DFT results

With r2SCAN meta-GGA, we obtain for Cd7Ga (space group P-6m2) a volume of the conventional unit cell (Z = 1) of 175.4 Å³ and a volume per atom of 21.93 Å³.

With WC, we obtain for Fe5 Ge1 V4 (space group P4/mmm, no. 123) a volume of the conventional unit cell of 115.9 Å³ and a number of formula units Z of 1.

Calculations on Pb2Mg2SSe3 (space group P4mm) with PET-OMat-S (machine-learned potential) yield a volume of the conventional unit cell (8 atoms) of 201.7 Å³.

Calculations on TaNb3 (space group Fm-3m) with GGA-PBEsol yield a volume of the conventional unit cell of 280.6 Å³ and a number of atoms in the cell of 16.

With GGA-PBE, we obtain for B1 Nb2 P1 (space group P6_3/mmc, no. 194) a volume of the conventional unit cell of 113.2 Å³, a number of atoms in the cell of 8 and a volume per atom of 14.15 Å³.

With GGA-PBE, we obtain for Cu4 Sc1 Sn2 Zr1 (space group P-6m2, no. 187) a volume of the conventional unit cell of 137.9 Å³ and a number of formula units Z of 1.

With rev-vdW-DF2, we obtain for At2 Ca2 Cl1 F1 (space group P-4m2, no. 115) a volume of the conventional unit cell of 176.1 Å³, a number of formula units Z of 1 and a volume per atom of 29.34 Å³.

With r2SCAN meta-GGA, we obtain for Ca1 Fe1 Na1 O6 Re1 (space group P2_1, no. 4) a volume of the conventional unit cell (Z = 2) of 223.0 Å³ and a volume per atom of 11.15 Å³.

With GGA-PBEsol, we obtain for modified-fluorite RuO2 a volume of the conventional unit cell (Z = 4) of 111.7 Å³.

With r2SCAN meta-GGA, we obtain for Cd1 Na2 Si1 (space group P6_3/mmc, no. 194) a volume of the conventional unit cell (8 atoms) of 183.9 Å³ and a volume per atom of 22.99 Å³.

With GGA-PBE, we obtain for C1 Hf1 Si1 Sn1 (space group P3m1, no. 156) (remark: doubtful: the cell's symmetry or starting geometry may have kept it from a lower structure) a volume of the conventional unit cell (4 atoms) of 75.97 Å³ and a volume per atom of 18.99 Å³.

With GGA-PBEsol, we obtain for As4 Hg1 In4 Te1 (space group R3m, no. 160) a volume of the conventional unit cell (hexagonal axes, Z = 3) of 880.9 Å³ and a volume per atom of 29.36 Å³.

With r2SCAN meta-GGA, we obtain for NiRhAl2 (space group Imm2) a volume of the conventional unit cell of 104.9 Å³ and a number of formula units Z of 2.

Calculations on Ge1 O8 Si1 Sn2 (space group Imm2, no. 44) with rigid-ion Morse (force field) yield a volume of the conventional unit cell of 250.8 Å³ and a number of formula units Z of 2.

Calculations on IrB3 (space group P63/mmc) with r2SCAN meta-GGA yield a volume of the conventional unit cell (Z = 2) of 68.24 Å³.

With r2SCAN meta-GGA, we obtain for Ni1 P1 Sm1 (space group P6_3/mmc, no. 194) a volume of the conventional unit cell of 211.9 Å³, a number of formula units Z of 4 and a volume per atom of 17.66 Å³.